Calculated properties

Formula	Space group	Case	Theory	Remark	Surface formation energy [J/m2]
Hf3Ni2Zr2	Cmmm	(010)-oriented surface, no spin	r²SCAN	-	1.63
Fe3SiW2	P63/mmc	(10-10)-oriented surface, 4.1 Å film	MACE-MPA-0 (machine-learned potential)	-	3.14
B4Hf3	Immm	(001)-oriented surface, Hf termination above B	r²SCAN	-	2.10
AlMo2Ti	F-43m	(110)-oriented surface, 4.4 Å film	r2SCAN+rVV10	-	2.50
CrNi2O8W	P2	(11-1)-oriented surface	r²SCAN	-	0.75
Co2IrSc5	I4/mcm	(102)-oriented surface	r²SCAN	-	1.41
In31RhS32Te16	Cm	(11-1)-oriented surface	r²SCAN	-	0.34
CuMg23Cd7GaO32	Cm	(001) surface	r²SCAN	may be polar	1.52
Bi2B8O15	P-1	(001) surface, ending in O over BiB2O2	r²SCAN	-	0.54
PdRaSi	P213	(201)-oriented surface	PBEsol	-	0.92
MgNiO3	R-3	(0001) surface, 13.5 Å film	rVV10	doubtful: it includes the strain energy of another functional's geometry	1.25
L12 MnZn3	Pm-3m	(100)-oriented surface	r²SCAN	-	1.39